Calculated properties

ZnBeTe2 (P-4m2), temperature: 300 / Boltzmann equation in the hybrid HSE06 / mean lattice thermal conductivity in HSE06 at 300 K: 15.2 W/(m K) / lattice thermal conductivity in its worst direction at 300 K by the Boltzmann equation in HSE06: 10.50 W/(m K) / ratio of the best direction's lattice thermal conductivity to the worst's at 300 K by the Boltzmann equation in HSE06: 1.67 / mean width of the phonons, as a share of their frequency, at 300 K by the Boltzmann equation in HSE06: 0.67 % / share of the lattice thermal conductivity that is tunnelling between modes at 300 K by the Boltzmann equation in HSE06: 0.81 %